Calculated properties

When Cs2HgIBr3 (No. 11) is calculated with r²SCAN+rVV10 shifted to the HSE06 gap, the static refractive index n(0) is 1.85, the optical permittivity ε_opt is 3.43, the index of refraction at 589 nm is 1.92, the birefringence Δn at long wavelengths is 0.087, the birefringence Δn at 589 nm is 0.098 and the Abbe no. is 17.